First-principles data

Compound & Space group & System & Theory & Number of Mg atoms inserted per formula unit \\
\hline
V$_2$MnO$_7$ & C2, no. 5 & element: Mg & the filling of voids (a learned potential's choice of filling) & 1 \\